r2SCAN meta-GGA run on Al1 Au4 Li3 (space group I4/mmm, No. 139) finished: Au-5d N(E_F) per eV per Au atom = 0.068, Al-3p N(E_F) per eV per Al atom = 0.47
r²SCAN with HSE06 band edges run on Ag3Sn on top of Ge(110) (remark: this method failed its lab check) finished: φ_Bn = 0.64 eV, φ_Bp = 0.02 eV
r2SCAN meta-GGA run on Ac1 As1 (space group Fm-3m, No. 225) finished: density = 7.50 g/cm^3, energy above the convex hull of competing phases = -452 meV per atom, E_coh = 4.98 eV per atom
r²SCAN+U run on Mo1 O11 P3 Si1 (space group R-3c, No. 167) finished: rms vibrational amplitude of molybdenum along a single axis at T = 0 K = 0.033 Å, rms vibrational amplitude of silicon along a single axis at T = 0 K = 0.042 Å, rms vibrational amplitude of phosphorus along a single axis at T = 0 K = 0.041 Å, rms vibrational amplitude of oxygen along a single axis at T = 0 K = 0.059 Å